DFT results

CoPdF4 (I4_1md)
functional: r2SCAN+U
largest atom-resolved magnetic moment: 2.64 Bohr magnetons
magnetization: 0.00 T
energy of the lowest non-ferromagnetic order relative to the ferromagnetic state: -42 meV per magnetic atom

Nb2S3Cl4 (P1)
functional: hybrid DFT (HSE06)
calculated band gap: 2.45 eV

Zr3TiN4 (Cmmm)
functional: DFT (r2SCAN)
V/N: 11.5 Å³/atom

Ca2PoI2 (R-3m)
functional: rev-vdW-DF2
density: 4.77 g/cm3

Ba2PdO3 (Immm)
functional: hybrid DFT (HSE06)
calculated band gap: 1.68 eV

AlB2-type YB2, (0001)-plane biaxial strain: +2%, cell clamped out of plane
functional: DFT (PBE)
frequency of the lowest Γ-point optical mode (negative values denote imaginary frequencies): 334.2 cm^-1

CdSnS2 (R3m)
functional: DFT (PBEsol)
ΔHf: -0.37 eV per atom

MnSnO4 (Cmmm)
functional: r2SCAN+U
density: 6.15 g/cm3

A15 V3Si (Pm-3n)
functional: DFT (r2SCAN)
electronic density of states near the Fermi level (within about 0.2 eV): 1.437 states/eV per atom

WRu2Al (Fm-3m)
functional: DFT (PBEsol)
frequency of the lowest Γ-point optical mode (negative values denote imaginary frequencies): 146.6 cm^-1

MgHf2OsIr2 (P4/mmm)
functional: DFT (r2SCAN)
ΔHf: -0.84 eV per atom

Bi2OSe2 (P2_1/c)
functional: r2SCAN+rVV10
V/N: 23.5 Å³/atom